CaAuBi (P63mc); r²SCAN+rVV10; Ca 3d projected DOS at the Fermi level (states/eV per Ca atom) 0.022; Au 5d projected DOS at the Fermi level (states/eV per Au atom) 0.012; Bi 6s projected DOS at the Fermi level (states/eV per Bi atom) 0.006; Bi 6p projected DOS at the Fermi level (states/eV per Bi atom) 0.068
cubic Au7Ge (Fm-3m); DFT-r2SCAN; Au 5d projected DOS at the Fermi level (states/eV per Au atom) 0.077; Ge 4s projected DOS at the Fermi level (states/eV per Ge atom) 0.065; Ge 4p projected DOS at the Fermi level (states/eV per Ge atom) 0.50
Ca2ZnGa7 (P-4m2); DFT-r2SCAN; Ca 3d projected DOS at the Fermi level (states/eV per Ca atom) 0.18; Zn 3d projected DOS at the Fermi level (states/eV per Zn atom) 0.010; Ga 4s projected DOS at the Fermi level (states/eV per Ga atom) 0.038; Ga 4p projected DOS at the Fermi level (states/eV per Ga atom) 0.18
monoclinic Ca2FeRhO6 (P21/c); r²SCAN+U; Ca 3d projected DOS at the Fermi level (states/eV per Ca atom) 0.024; Fe 3d projected DOS at the Fermi level (states/eV per Fe atom) 0.057; Rh 4d projected DOS at the Fermi level (states/eV per Rh atom) 0.93; O 2p projected DOS at the Fermi level (states/eV per O atom) 0.16
tetragonal MnGeON (P4/nmm); r²SCAN+rVV10; Mn 3d projected DOS at the Fermi level (states/eV per Mn atom) 0.027; Ge 4s projected DOS at the Fermi level (states/eV per Ge atom) 0.00; Ge 4p projected DOS at the Fermi level (states/eV per Ge atom) 0.00; O 2p projected DOS at the Fermi level (states/eV per O atom) 0.00; N 2p projected DOS at the Fermi level (states/eV per N atom) 0.016
Ba2Ag2Br (R-3m); r²SCAN+rVV10; Ba 5d projected DOS at the Fermi level (states/eV per Ba atom) 1.08; Ag 4d projected DOS at the Fermi level (states/eV per Ag atom) 0.037; Br 4p projected DOS at the Fermi level (states/eV per Br atom) 0.087
La2Ru2Sn2N (C2/m); DFT-r2SCAN; La 5d projected DOS at the Fermi level (states/eV per La atom) 0.52; La 4f projected DOS at the Fermi level (states/eV per La atom) 0.092; Ru 4d projected DOS at the Fermi level (states/eV per Ru atom) 0.70; Sn 5s projected DOS at the Fermi level (states/eV per Sn atom) 0.022; Sn 5p projected DOS at the Fermi level (states/eV per Sn atom) 0.26; N 2p projected DOS at the Fermi level (states/eV per N atom) 0.21
monoclinic Ca3Ag2In4 (C2/m); DFT-r2SCAN; Ca 3d projected DOS at the Fermi level (states/eV per Ca atom) 0.33; Ag 4d projected DOS at the Fermi level (states/eV per Ag atom) 0.042; In 5s projected DOS at the Fermi level (states/eV per In atom) 0.026; In 5p projected DOS at the Fermi level (states/eV per In atom) 0.49
cubic TiFeNiZn (F-43m); DFT-r2SCAN; Ti 3d projected DOS at the Fermi level (states/eV per Ti atom) 0.48; Fe 3d projected DOS at the Fermi level (states/eV per Fe atom) 1.12; Ni 3d projected DOS at the Fermi level (states/eV per Ni atom) 0.38; Zn 3d projected DOS at the Fermi level (states/eV per Zn atom) 0.019
Ca2PdZn7 (P-4m2); DFT-r2SCAN; Ca 3d projected DOS at the Fermi level (states/eV per Ca atom) 0.53; Pd 4d projected DOS at the Fermi level (states/eV per Pd atom) 0.16; Zn 3d projected DOS at the Fermi level (states/eV per Zn atom) 0.007
cubic SrPt4Si12 (Im-3); DFT-r2SCAN; Sr 4d projected DOS at the Fermi level (states/eV per Sr atom) 0.29; Pt 5d projected DOS at the Fermi level (states/eV per Pt atom) 0.15; Si 3p projected DOS at the Fermi level (states/eV per Si atom) 0.58
monoclinic Sc5HfSb6 (C2/m); r²SCAN+rVV10; Sc 3d projected DOS at the Fermi level (states/eV per Sc atom) 0.34; Hf 5d projected DOS at the Fermi level (states/eV per Hf atom) 0.51; Sb 5s projected DOS at the Fermi level (states/eV per Sb atom) 0.002; Sb 5p projected DOS at the Fermi level (states/eV per Sb atom) 0.080
tetragonal HfMo2Ga2 (P4/mbm); DFT-r2SCAN; Hf 5d projected DOS at the Fermi level (states/eV per Hf atom) 0.36; Mo 4d projected DOS at the Fermi level (states/eV per Mo atom) 0.67; Ga 4s projected DOS at the Fermi level (states/eV per Ga atom) 0.003; Ga 4p projected DOS at the Fermi level (states/eV per Ga atom) 0.036
monoclinic ScAu6In (C2/m); DFT-r2SCAN; Sc 3d projected DOS at the Fermi level (states/eV per Sc atom) 0.69; Au 5d projected DOS at the Fermi level (states/eV per Au atom) 0.076; In 5s projected DOS at the Fermi level (states/eV per In atom) 0.12; In 5p projected DOS at the Fermi level (states/eV per In atom) 0.40
tetragonal LaYAu2 (P4/mmm); DFT-r2SCAN; La 5d projected DOS at the Fermi level (states/eV per La atom) 0.77; La 4f projected DOS at the Fermi level (states/eV per La atom) 0.11; Y 4d projected DOS at the Fermi level (states/eV per Y atom) 0.68; Au 5d projected DOS at the Fermi level (states/eV per Au atom) 0.079
hexagonal Th7Co3 (P63mc); DFT-r2SCAN; Th 6d projected DOS at the Fermi level (states/eV per Th atom) 0.86; Th 5f projected DOS at the Fermi level (states/eV per Th atom) 0.32; Co 3d projected DOS at the Fermi level (states/eV per Co atom) 0.57